PBE+U predicts that SrV2Ru2O9 (Cmc21) has a net magnetic moment of 0.45 μB per formula unit.

r²SCAN gives MgCu2-type ZrFe2 a net magnetic moment of 3.56 μB per formula unit.

r²SCAN gives Lu2BiThO4 (P4/mmm, #123) a net magnetic moment of 0.00 μB per formula unit.

HSE06 gives K2FeSe2 (Ibam, #72) a net magnetic moment of 0.00 μB per formula unit.

PBE predicts that Fe3C2 (Pnma, #62) (remark: another spin order may be lower) has a net magnetic moment of 3.97 μB per formula unit.

PBEsol predicts that LiTi2Te4 (Fd-3m, #227) (remark: another spin order may be lower) has a net magnetic moment of 0.89 μB per formula unit.

r²SCAN predicts that Sr2MgTeO6 (C2/m, #12) has a net magnetic moment of 0.00 μB per formula unit.

r²SCAN predicts that Ni11P5 (R3, #146) has a net magnetic moment of 0.00 μB per formula unit.

r²SCAN predicts that Eu4Bi2O (I4/mmm, #139) (remark: the magnetic order is undecided) has a net magnetic moment of 28.0 μB per formula unit.

AM05 predicts that L12 CrNi3 (Pm-3m) has a net magnetic moment of 2.17 μB per formula unit.

r²SCAN predicts that AcCdGa3 (I-4m2) has a net magnetic moment of 0.00 μB per formula unit.

r²SCAN predicts that Pd3CuGa (Cmmm, #65) has a net magnetic moment of 0.00 μB per formula unit.

r2SCAN+rVV10 gives Cs2Ni3S4 (Fmmm) a net magnetic moment of 0.00 μB per formula unit.

PBEsol predicts that ScNi5 (P6/mmm, #191) has a net magnetic moment of 1.48 μB per formula unit.

PBEsol predicts that RhMn (Pm-3m) (remark: other calculations of this phase find no net moment) has a net magnetic moment of 4.03 μB per formula unit.

r²SCAN gives VRuPdAu (Pmmm) (remark: doubtful) a net magnetic moment of 0.32 μB per formula unit.

vdW-DF-cx gives Nb9Se16 (P-3m1, #164) a net magnetic moment of 0.00 μB per formula unit.

PBEsol+SOC predicts that Ni4Au3 (I4/mmm) (remark: other calculations of this phase find no net moment) has a net magnetic moment of 1.95 μB per formula unit.

PBEsol+SOC gives MgVO2 (C2/m) a net magnetic moment of 0.00 μB per formula unit.

r²SCAN gives Hf3Cr2C4N (R3m, #160) (remark: another spin order may be lower) a net magnetic moment of 4.69 μB per formula unit.

r²SCAN gives LaGdAc2O6 (Pm, #6) a net magnetic moment of 0.00 μB per formula unit.

r²SCAN gives Na9Ni7Al12O36 (C2/m) (remark: the magnetic order is undecided) a net magnetic moment of 1.00 μB per formula unit.

r²SCAN gives Lu2Hf2Ti2Ga3N3 (Cmc21, #36) a net magnetic moment of 0.00 μB per formula unit.

PBEsol predicts that YPtAs (P63mc) has a net magnetic moment of 0.00 μB per formula unit.